DFT results

With DFT-LDA, we obtain for IrIn6O12 (R-3) (remark: doubtful: it includes the strain energy of another functional's geometry) a formation enthalpy of -1.7 eV atom⁻¹.